Task: estimate the r2SCAN result for NiAl4 in Imma.
Answer: magnetic moment 0.00 μB/formula unit

Task: estimate the BLYP result for AlB2-type uranium diboride.
Answer: magnetic moment 0.00 μB/formula unit

Q: What does r2SCAN+rVV10 give for Cs3RbO2 in R-3m?
A: The magnetic moment is 0.00 μB/formula unit.

Q: What does r2SCAN+U give for Ba6Fe4Ga2Si3O21 in P2?
A: The magnetic moment is 0.00 μB/formula unit.

Q: What does r2SCAN give for Eu2BrClF2 in Pmma (remark: the magnetic order is undecided)?
A: The magnetic moment is 14.00 μB/formula unit.

Task: estimate the r2SCAN result for CaCdVO3Te in P2_1 (remark: the magnetic order is undecided).
Answer: magnetic moment 1.10 μB/formula unit

Q: What does r2SCANh give for hexagonal YGaO3 in P6_3cm?
A: The magnetic moment is 0.00 μB/formula unit.

Task: estimate the r2SCAN result for KLi2CrO3 in Pnma (remark: another spin order may be lower).
Answer: magnetic moment 3.00 μB/formula unit

Task: estimate the HSE03 result for TiMnIrRu in P-43m (remark: another spin order may be lower).
Answer: magnetic moment 4.34 μB/formula unit

Q: What does r2SCAN give for TiIrAl3 in Pm-3m?
A: The magnetic moment is 0.00 μB/formula unit.

Task: estimate the vdW-DF2 result for tetragonal pentamolybdenum trisilicide in I4/mcm.
Answer: magnetic moment 0.00 μB/formula unit

Q: What does PBEsol+SOC give for Mg2ZrCrN4 in P2/m (remark: another spin order may be lower)?
A: The magnetic moment is 2.0 μB/formula unit.